DFT results

Ag₄La₃SbO₄S₄ (I4mm); TM; theoretical E_gap: 1.76 eV
Pb₅S₄Se (C2/m); B1WC; theoretical E_gap: 0.92 eV
LaAlN₂ (P2₁/c); HSEsol; theoretical E_gap: 3.55 eV
zirconium orthogermanate (I4₁/amd), +1% (001) biaxial strain, out-of-plane dimension fixed; r²SCAN+rVV10; theoretical E_gap: 4.98 eV
chalcopyrite lithium gallium ditelluride; HSE06+D3; theoretical E_gap: 2.42 eV; vs lab value: band gap = 2.31 eV (chalcopyrite)
NaY(NH₂)₄ (Cc); HSE06; theoretical E_gap: 4.41 eV
La₂ZnVO₆ (P2₁/c); HSE06; theoretical E_gap: 2.89 eV
RbAgPu₂Br₈ (P2/m); HSE06; theoretical E_gap: 3.04 eV
PdPt₆Ni₅ (Immm); N12; theoretical E_gap: 0.00 eV
SrMnP (P4/nmm); HSE06; theoretical E_gap: 0.00 eV
InBP₂ (Pmc2₁), with the lattice vectors of GaBP₂; M06-2X; theoretical E_gap: 2.68 eV
MgNiCo₃O₈ (R-3m); HSE06; theoretical E_gap: 2.37 eV
Rb₂KZnF₆ (I4/m); HSE06; theoretical E_gap: 0.89 eV
CaTm₂S₄ (Pnma); HSE06 (remark: 4f levels left out); theoretical E_gap: 2.44 eV
Ti₃Ta₂Rh (Cmmm); r2SCAN; theoretical E_gap: 0.00 eV
C₁₂H₁₀O₄ (P-1); HSE06; theoretical E_gap: 3.06 eV
double perovskite barium magnesium tungstate (Fm-3m); r²SCANh; theoretical E_gap: 4.18 eV
Pb₂CdSn₂S₅ (R-3m), biaxial ε∥ = -0.75%, (0001) plane; r2SCAN; theoretical E_gap: 0.32 eV
Sc4Sb3As (Cmmm); HSE06; theoretical E_gap: 0.00 eV
Ga₇As₆Sb (R3m); HSE06; theoretical E_gap: 0.48 eV
Cs₃LaSb₂O₆ (P-3m1); HSE06; theoretical E_gap: 4.04 eV
AgAsS (Pnma), (001) surface, 14.8 Å film; r2SCAN; theoretical E_gap: 0.00 eV
C₂₂H₁₆Cl₄CuS₁₈ (P-1); HSE06; theoretical E_gap: 0.83 eV
KGdMgS3 (P21/m); r²SCAN+rVV10; theoretical E_gap: 3.10 eV